Simulation summary

When Ni2H in R-3m is calculated with LAK (remark: doubtful), the volume of the conventional unit cell (hexagonal axes, 9 atoms) is 73.10 Å³.

We ran r²SCAN+rVV10 on monoclinic Mg2CdZn2Te5 in C2, monoclinic and found that its volume of the conventional unit cell is 628.0 Å³ and its number of atoms in the cell is 20.

We ran r²SCAN+SOC on orthorhombic Hf2TaAlC4 in Pmmm, orthorhombic and found that its volume of the conventional unit cell (8 atoms) is 92.35 Å³.

We ran r2SCAN on orthorhombic Ta2NbC3 in Cmcm, orthorhombic and found that its volume of the conventional unit cell (48 atoms) is 534.2 Å³ and its volume per atom is 11.13 Å³.

We ran r2SCAN on ScTa3 in Fm-3m and found that its volume of the conventional unit cell (Z = 4) is 302.2 Å³.

We ran HSE06 on cubic BaSrAgP in F-43m, cubic and found that its volume of the conventional unit cell (Z = 4) is 469.3 Å³.

When cubic MgLaCu2 in Fm-3m, cubic is calculated with optB88-vdW, the volume of the conventional unit cell is 314.6 Å³, the number of formula units Z is 4 and the volume per atom is 19.66 Å³.

When orthorhombic ZrTiH2 in Pmm2, orthorhombic is calculated with PET-OMat-S (machine-learned potential), the volume of the conventional unit cell is 139.3 Å³ and the number of formula units Z is 3.